First-principles data

At the PBEsol level, AgCd2InS4 (No. 121) shows a theoretical minimum direct band gap of 0.577 eV.